DFT results

MgHgSe2 [Pmn21] | r2SCAN+rVV10 | lattice vibrational entropy at 50 K 39.2 J/(mol K) | lattice vibrational entropy at 100 K 76.8 J/(mol K) | lattice vibrational entropy at 200 K 132.0 J/(mol K) | lattice vibrational entropy at 298 K 168.8 J/(mol K) | lattice vibrational entropy at 600 K 236.4 J/(mol K) | lattice vibrational entropy at 1000 K 286.8 J/(mol K)
Ag2HgSnSeS3 [Cm, No. 8] | r2SCAN+rVV10 | lattice vibrational entropy at 50 K 85.6 J/(mol K) | lattice vibrational entropy at 100 K 160.8 J/(mol K) | lattice vibrational entropy at 200 K 269.6 J/(mol K) | lattice vibrational entropy at 298 K 342.4 J/(mol K) | lattice vibrational entropy at 600 K 476.8 J/(mol K) | lattice vibrational entropy at 1000 K 577.6 J/(mol K)
A7 P | r2SCAN+rVV10 | lattice vibrational entropy at 50 K 0.8 J/(mol K) | lattice vibrational entropy at 100 K 4.5 J/(mol K) | lattice vibrational entropy at 200 K 14.3 J/(mol K) | lattice vibrational entropy at 298 K 22.3 J/(mol K) | lattice vibrational entropy at 600 K 38.4 J/(mol K) | lattice vibrational entropy at 1000 K 50.9 J/(mol K); vs experiment: P (red): standard entropy 22.85 J/(mol K) (298 K)
half-Heusler TiCoAs [F-43m, No. 216] | r2SCAN | lattice vibrational entropy at 50 K 2.4 J/(mol K) | lattice vibrational entropy at 100 K 15.3 J/(mol K) | lattice vibrational entropy at 200 K 47.7 J/(mol K) | lattice vibrational entropy at 298 K 72.9 J/(mol K) | lattice vibrational entropy at 600 K 122.4 J/(mol K) | lattice vibrational entropy at 1000 K 159.9 J/(mol K)